Compound; Symmetry; Method; Result
monoclinic BaAgBiSe3 (barium silver bismuth selenide); P21/m, #11; HSE06; "cell volume V 350.6 Å³; number of atoms in the cell 12"
monoclinic ordered W0.875Mo0.125; C2/m, #12; EAM (force field); "cell volume V 253.9 Å³; number of atoms in the cell 16"
monoclinic RbCsAg3AuAs2; Cm, #8; r²SCAN; "cell volume V 543.1 Å³; number of atoms in the cell 16"
tetragonal GeInSbS4; I-4m2, #119; optB88-vdW; "cell volume V 329.4 Å³; number of formula units Z 2"
monoclinic ordered Cs0.75Rb0.25O2; C2, #5; PBEsol; "cell volume V 500.8 Å³; number of atoms in the cell 24"
tetragonal SrCaPBr; P4/mmm, #123; WC; "cell volume V 110.9 Å³; number of atoms in the cell 4"
tetragonal SrWSe4 (strontium tungsten selenide); I41/a, #88; PBE; "cell volume V 742.4 Å³; number of atoms in the cell 24"
monoclinic PdAuF6 (palladium gold fluoride); P21/c, #14; r²SCAN; "cell volume V 226.1 Å³; number of atoms in the cell 16; volume per atom 14.13 Å³"